formula; symmetry; method; remark; result
Li3Sb; Fm-3m; r2SCAN; -; unit cell volume (Z = 4) 280.5 Å³
RbLiPbF6; P312, trigonal; BLYP; -; "volume of the conventional unit cell 172.8 Å³; number of atoms in the cell 9"
CaAgAs; I41md, tetragonal; r2SCAN; -; volume of the unit cell (Z = 4) 281.1 Å³
NaMgSeCl; Pmc21; r2SCAN; -; cell volume (16 atoms) 442.6 Å³
NaReCl6; R-3, rhombohedral; r2SCAN; doubtful: two programs disagree under PBEsol; "unit cell volume (hexagonal axes) 658.7 Å³; number of atoms in the cell 24"
PuRu; Pm-3m, cubic; PBEsol; doubtful; "conventional cell volume 36.47 Å³; number of formula units Z 1"
KTlSi; P-6m2; r2SCAN+D4; -; "volume of the conventional unit cell 95.00 Å³; number of atoms in the cell 3"
Y4Pd12Zn; Im-3m, cubic; r2SCAN; -; volume of the conventional unit cell (34 atoms) 589.9 Å³
Sr4SnO5; Cm, monoclinic; r2SCAN; -; "unit-cell volume 2755 Å³; number of atoms in the cell 160; volume per atom 17.22 Å³"
Sc4SbTe3; Cmmm, orthorhombic; PBEsol; -; unit-cell volume (16 atoms) 392.9 Å³
RhPd3; Cmmm, orthorhombic; MS0; -; "unit-cell volume 114.3 Å³; number of formula units Z 2"
In4Sn3Pb; I-42m; MACE-MPA-0 (machine-learned potential); -; "unit cell volume (16 atoms) 460.0 Å³; volume per atom 28.75 Å³"